First-principles data

* Mn5Si3-type Ti5Si3(10-12) surface: r2SCAN E_surf 2.14 J/m2
* trigonal Ga2MoTi3(0001) surface (P-3m1): r2SCAN E_surf 2.20 J/m2
* cubic Sn3AlMn8Nb4(100) surface (Pm-3m): r²SCAN+rVV10 E_surf 1.75 J/m2
* 211 MAX phase AlNb2C(20-21) surface: PBEsol E_surf 2.48 J/m2
* tetragonal PtCo(001) surface (P4/nmm), film thickness 7.2 Å: PBEsol E_surf 1.98 J/m2
* cubic SnOs(100) surface (P2_13): r2SCAN E_surf 1.04 J/m2
* CsMgF3 (Pm-3m), (211) surface: r2SCAN E_surf 0.38 J/m2
* monoclinic CuNiZr2(010) surface (P2_1/m), film thickness 4.1 Å: PET-OMat-S (machine-learned potential) E_surf 1.67 J/m2
* monoclinic Sc4SbTe4(201) surface (C2/m): r²SCAN+rVV10 E_surf 0.58 J/m2
* tetragonal Al2CuPN4(103) surface (I-4): r2SCAN E_surf 2.36 J/m2
* BaCa2P2 (P-3m1), (10-11) surface: r2SCAN E_surf 0.51 J/m2
* IrNi (R-3m), (10-10) surface, 3.8 Å film: HSE06 (remark: doubtful: it includes the strain energy of another functional's geometry) E_surf 1.98 J/m2
* CaHo2Zn3 (P4/mmm), (111) surface: r2SCAN E_surf 1.10 J/m2
* orthorhombic Zr3Hf6O(201) surface (Cmc2_1): r2SCAN E_surf 2.15 J/m2
* tetragonal Sn2ZnTm(100) surface (P4/nmm), terminated by Sn2ZnTm over Sn2ZnTm: r2SCAN E_surf 0.93 J/m2
* monoclinic Au3Ag8(010) surface (C2/m): r2SCAN E_surf 1.02 J/m2
* tetragonal Ga2Zn2Pr(101) surface (I4/mmm): r2SCAN E_surf 1.32 J/m2
* monoclinic Ni2VGe(010) surface (P2_1/m), film thickness 5.7 Å: PBEsol E_surf 2.06 J/m2
* L11 PtCu (R-3m), (01-12) surface: r2SCAN E_surf 1.71 J/m2
* monoclinic RhBi2CaO6(10-1) surface (P2_1/c), terminated by 2 O over O: r2SCAN E_surf 0.91 J/m2
* ErIrSi (Pnma), (102) surface: r2SCAN E_surf 1.73 J/m2
* trigonal Zn2CaOS2(11-21) surface (P3m1): r2SCAN E_surf 0.81 J/m2
* cubic Zn5I2O12(221) surface (Pn-3): r2SCAN (remark: perhaps lowered by a distortion) E_surf 1.04 J/m2
* C8H16FeN4Na2O4S2 (P21/c), (100) surface, ending in H0.5O0.5 (out of HON) over 0.5 H (out of 2 H), half a plane of Na, 1.5 H (out of 2 H), H0.5O0.5N (out of HON) and H: r²SCAN+rVV10 E_surf 0.26 J/m2